Simulation summary

compound; space group; functional; undoped Seebeck coefficient along the best-conducting direction at 900 K [μV/K]
La₄N₂S₃; C2/m, No. 12; r2SCAN with spin–orbit coupling; -633